First-principles data

According to r2SCAN meta-GGA, the La 3d XPS peak of orthorhombic LaGaO3 (reference: fcc lanthanum, in space group 225) has an initial-state contribution to the binding energy shift of -3.19 eV.
According to r2SCAN meta-GGA, the F 1s XPS peak of AgRhF6 (P-1) (reference: LiF, in space group 225) has an initial-state contribution to the binding energy shift of 3.35 eV and a BE shift due to core-hole screening of -3.04 eV.